Simulation summary

* KSrSbO3 (#198): r²SCAN formation energy -2.06 eV per atom
* a-Si0.5Te0.5O2: r²SCAN+rVV10 (remark: a learned potential made the glass; this method failed its lab check; its conductivities tend to be low) Allen-Feldman thermal conductivity at 300 K 0.590 W/(m K), thermal diffusivity at 300 K 0.306 mm²/s
* Fr2NaInF6 (#225): HISS theoretical band gap 8.26 eV
* ordered Cs0.5Rb0.375Na0.125Cl (#166): r²SCAN+rVV10 shifted to the HSE06 gap refractive index at long wavelengths 1.57, electronic permittivity 2.47, refractive index at 589 nm 1.59, birefringence at long wavelengths 0.002, birefringence at 589 nm 0.002, Abbe number 48
* layered perovskite Li2SrTa2O7 (#63): r²SCAN highest polar longitudinal frequency 921 cm-1
* CoSeS (P213), O substituting for S, 1 in 8: r²SCAN lattice constant a 5.601 Å, mean distance from the doped site to its 4 nearest neighbours 2.265 Å, change in volume per atom -1.596 %
* cubic perovskite barium titanium oxide, (001)-plane biaxial strain: -2.4%, cell clamped out of plane: GGA-PBEsol electron effective mass 0.55 electron masses; vs expt.: unstrained BaTiO3 (phase not stated): electron mass 10 m_e (smallest effective mass, slightly oxygen-deficient)
* BaNi12P6 (#166): r²SCAN colour CIELAB (L*) 72, colour CIELAB (a*) -1, colour CIELAB (b*) 1, colour CIELAB (C*) 1
* Li2FeF5 (#15): r²SCAN+U theoretical least direct gap 3.63 eV
* Fe2P-type barium diiodide: r²SCAN and r²SCAN+rVV10 (remark: signs depend on the cell's orientation) electrons' part of the Pockels coefficient (r11) 0.27 pm/V
* Y4RhIr2 (#166): r²SCAN states at Fermi level with spin-orbit coupling 0.44 per eV per atom, cohesive energy with spin-orbit coupling 5.76 eV/atom
* Er2SiO5 (P21/c): r²SCAN bulk over shear modulus 2.44, longitudinal sound speed 5.48 km/s, transverse sound speed 2.82 km/s, mean sound speed 3.16 km/s, Debye temperature 409 K, minimum lattice thermal conductivity 1.2 W/(m K)
* scheelite-type yttrium vanadate (#88), temp. 600 K: r²SCAN frequency below which heat is carried (50%) 91 cm-1, frequency below which heat is carried (90%) 287 cm-1
* hexagonal AuSn (10-10) on top of tetragonal YSi2 (001): r²SCAN+rVV10 work of separation 1.23 J/m², shortest distance across 2.63 Å, contact potential -0.18 eV
* Ti10FeAs5 (I422): r²SCAN volume 15.4 Å³ per atom
* ZnSiN2 (zinc silicon nitride) (#122), conduction electrons: r²SCAN + spin-orbit coupling Seebeck coefficient at 900 K (doping 1e+18 per cm³) -559 μV/K, Seebeck coefficient at 900 K (doping 1e+19 per cm³) -363 μV/K, Seebeck coefficient at 900 K (doping 1e+20 per cm³) -180 μV/K